compound  space group  system  functional  result
Ba7PdBi2O2  I4/mmm  -  r2SCAN+rVV10  unscreened plasma frequency 1.52 eV; rms Fermi velocity ⟨v_F²⟩^(1/2) 2.79 ×10⁵ m/s; bulk resistivity × electron mean free path 67.0 ×10⁻¹⁶ Ω m²; minimum plasma frequency 0.48 eV; Drude plasma energy (maximum over directions) 1.83 eV; resistivity–mean free path product along the best axis 47.3 ×10⁻¹⁶ Ω m²
M'-type dysprosium tantalate  -  temperature: 300 K  r2SCAN meta-GGA  lattice thermal conductivity along the a axis 8.0 W m-1 K-1; lattice thermal conductivity along the b axis 5.1 W m-1 K-1; lattice thermal conductivity along [001] 8.0 W m-1 K-1
La₄SiTeSe₂  P2/m  -  r2SCAN+rVV10  DOS at the Fermi level 0.40 per eV per atom
Ba₃ZrS₅  P4/mmm  -  DD-RSH-CAM with spin-orbit coupling  calculated VBM–CBM gap 1.8 eV